First-principles data

optPBE-vdW gives RuAl5 (#47) a volume of the unit cell of 92.36 Å³, a number of formula units Z of 1 and a volume per atom of 15.39 Å³. r2SCAN+U gives LiNiNbO4 (#95) a unit cell volume (28 atoms) of 303.2 Å³. r²SCAN predicts that Li5MgN4 (#83) has a unit cell volume (Z = 1) of 86.90 Å³. r²SCAN gives LiF (Fm-3m) a volume of the unit cell of 65.24 Å³, a number of formula units Z of 4 and a volume per atom of 8.155 Å³.